{"compound": "Cd5Se4I2", "space_group": "#115", "method": "DD-r2SCANH with spin-orbit coupling", "excess of the least direct gap over the band gap by DD-r2SCANH [eV]": 0.00}
{"compound": "CsBiO2", "space_group": "#28", "method": "DD-r2SCANH with spin-orbit coupling", "excess of the least direct gap over the band gap by DD-r2SCANH [eV]": 0.00}
{"compound": "LaHCl2", "space_group": "#194", "method": "DD-r2SCANH with spin-orbit coupling", "excess of the least direct gap over the band gap by DD-r2SCANH [eV]": 0.11}
{"compound": "CsRb2Au3As2", "space_group": "#166", "method": "DD-r2SCANH with spin-orbit coupling", "excess of the least direct gap over the band gap by DD-r2SCANH [eV]": 0.07}
{"compound": "BiGaO3", "space_group": "#7", "method": "DD-r2SCANH with spin-orbit coupling", "excess of the least direct gap over the band gap by DD-r2SCANH [eV]": 0.59}
{"compound": "SrPbTi2O6", "space_group": "#146", "method": "DD-r2SCANH with spin-orbit coupling", "excess of the least direct gap over the band gap by DD-r2SCANH [eV]": 0.20}
{"compound": "Cs2SnBr6", "space_group": "P-3m1", "method": "DD-r2SCANH with spin-orbit coupling", "excess of the least direct gap over the band gap by DD-r2SCANH [eV]": 0.08}
{"compound": "NiSiSe", "space_group": "#29", "method": "DD-r2SCANH with spin-orbit coupling", "excess of the least direct gap over the band gap by DD-r2SCANH [eV]": 0.39}
{"compound": "Rb2PbF6", "space_group": "P-3m1", "method": "DD-r2SCANH with spin-orbit coupling", "excess of the least direct gap over the band gap by DD-r2SCANH [eV]": 0.00}
{"compound": "Sr2BiNbO6", "space_group": "P21/c", "method": "DD-r2SCANH with spin-orbit coupling", "excess of the least direct gap over the band gap by DD-r2SCANH [eV]": 0.08}
{"compound": "LiC2O2", "space_group": "#82", "method": "DD-r2SCANH", "excess of the least direct gap over the band gap by DD-r2SCANH [eV]": 0.12}
{"compound": "Cu2MgS2", "space_group": "P-3m1", "method": "DD-r2SCANH with spin-orbit coupling", "excess of the least direct gap over the band gap by DD-r2SCANH [eV]": 0.13}
{"compound": "Ba2Be2HfO6", "space_group": "Immm", "method": "DD-r2SCANH with spin-orbit coupling", "excess of the least direct gap over the band gap by DD-r2SCANH [eV]": 0.00}
{"compound": "TlBi3O4Br4", "space_group": "#38", "method": "DD-r2SCANH with spin-orbit coupling", "excess of the least direct gap over the band gap by DD-r2SCANH [eV]": 0.26}
{"compound": "monoclinic K2TeBr6", "space_group": "#14", "method": "DD-r2SCANH with spin-orbit coupling", "excess of the least direct gap over the band gap by DD-r2SCANH [eV]": 0.15}
{"compound": "CsCu3S2", "space_group": "#164", "method": "DD-r2SCANH with spin-orbit coupling", "excess of the least direct gap over the band gap by DD-r2SCANH [eV]": 0.31}
{"compound": "LuOI", "space_group": "#129", "method": "DD-r2SCANH with spin-orbit coupling", "excess of the least direct gap over the band gap by DD-r2SCANH [eV]": 0.24}
{"compound": "CsCl-type CsBr", "space_group": "#221", "method": "DD-r2SCANH with spin-orbit coupling", "excess of the least direct gap over the band gap by DD-r2SCANH [eV]": 0.00}
{"compound": "Rb2CeCl6", "space_group": "#164", "method": "DD-r2SCANH with spin-orbit coupling", "excess of the least direct gap over the band gap by DD-r2SCANH [eV]": 0.04}
{"compound": "TiNF", "space_group": "#57", "method": "DD-r2SCANH", "excess of the least direct gap over the band gap by DD-r2SCANH [eV]": 0.27}
{"compound": "KInCl2", "space_group": "#63", "method": "DD-r2SCANH with spin-orbit coupling", "excess of the least direct gap over the band gap by DD-r2SCANH [eV]": 0.47}
{"compound": "K2HP3O9", "space_group": "#1", "method": "DD-r2SCANH", "excess of the least direct gap over the band gap by DD-r2SCANH [eV]": 0.00}
{"compound": "In3AsSe3", "space_group": "#160", "method": "DD-r2SCANH with spin-orbit coupling", "excess of the least direct gap over the band gap by DD-r2SCANH [eV]": 0.04}
{"compound": "Cs2NaAlH6", "space_group": "#225", "method": "DD-r2SCANH with spin-orbit coupling", "excess of the least direct gap over the band gap by DD-r2SCANH [eV]": 0.46}
{"compound": "SrLa2S2F4", "space_group": "#139", "method": "DD-r2SCANH with spin-orbit coupling", "excess of the least direct gap over the band gap by DD-r2SCANH [eV]": 0.00}
{"compound": "Ca2SnO4", "space_group": "#55", "method": "DD-r2SCANH with spin-orbit coupling", "excess of the least direct gap over the band gap by DD-r2SCANH [eV]": 0.11}
{"compound": "antifluorite K2O", "method": "DD-r2SCANH", "excess of the least direct gap over the band gap by DD-r2SCANH [eV]": 0.52}
{"compound": "LaBN2", "space_group": "#36", "method": "DD-r2SCANH with spin-orbit coupling", "excess of the least direct gap over the band gap by DD-r2SCANH [eV]": 0.12}
{"compound": "KAgF4", "space_group": "#140", "method": "DD-r2SCANH with spin-orbit coupling", "excess of the least direct gap over the band gap by DD-r2SCANH [eV]": 0.16}
{"compound": "ZnTe", "space_group": "#181", "method": "DD-r2SCANH with spin-orbit coupling", "excess of the least direct gap over the band gap by DD-r2SCANH [eV]": 0.03}
{"compound": "NbON", "space_group": "#12", "method": "DD-r2SCANH with spin-orbit coupling", "excess of the least direct gap over the band gap by DD-r2SCANH [eV]": 0.19}
{"compound": "LaSeF", "space_group": "#194", "method": "DD-r2SCANH with spin-orbit coupling", "excess of the least direct gap over the band gap by DD-r2SCANH [eV]": 0.00}